Be2CdSSe2 (Cmc21), on the lattice of Be2ZnSSe2
functional: r2SCAN meta-GGA
lowest Γ-point phonon frequency excluding acoustic modes (imaginary reported as negative): 60.96 1/cm

ordered NaRbS0.5Se0.5 (P4mm)
functional: PET-OMat-S (machine-learned potential)
lowest Γ-point phonon frequency excluding acoustic modes (imaginary reported as negative): -91.63 1/cm

RhNi2Sn (P4/mmm)
functional: PET-OMat-S (machine-learned potential)
lowest Γ-point phonon frequency excluding acoustic modes (imaginary reported as negative): 103.0 1/cm

AuVO3 (Cm)
functional: GGA-PBEsol
lowest Γ-point phonon frequency excluding acoustic modes (imaginary reported as negative): 110.8 1/cm
mean high-frequency relative permittivity: 6.622
mean long-wavelength refractive index: 2.573

ZrTaRu2 (P4/mmm)
functional: rev-vdW-DF2
lowest Γ-point phonon frequency excluding acoustic modes (imaginary reported as negative): 83.42 1/cm

Zn2Cu (P4/nmm), -1.2% equibiaxial strain in (001)
functional: r2SCAN meta-GGA
lowest Γ-point phonon frequency excluding acoustic modes (imaginary reported as negative): 79.65 1/cm

LaPdCu2 (R3m)
functional: SevenNet-l3i5 (machine-learned potential)
lowest Γ-point phonon frequency excluding acoustic modes (imaginary reported as negative): 72.22 1/cm

magnesium cyanamide (R-3m), -2% equibiaxial strain in (0001)
functional: GGA-PBEsol
lowest Γ-point phonon frequency excluding acoustic modes (imaginary reported as negative): 266.5 1/cm
mean high-frequency relative permittivity: 3.401
mean long-wavelength refractive index: 1.844
birefringence n_∥ − n_⊥ relative to the optic axis: 0.550